Calculated properties

Task: estimate the r²SCAN result for SrPuO2Cl [P21/m].
Answer: convex hull distance ΔE<sub>hull</sub> 89 meV atom⁻¹, cohesive energy per atom 5.50 eV atom⁻¹, crystallographic density D<sub>x</sub> 6.10 g/cm3 and formation enthalpy with spin-orbit coupling -3.081 eV atom⁻¹

Task: estimate the r²SCAN result for HfPdAl<sub>2</sub> [P4/mmm, #123].
Answer: CIE 1976 lightness 78, CIELAB a* (+ red, − green) 1, CIELAB b* (+ yellow, − blue) 4 and metric chroma C*<sub>ab</sub> 4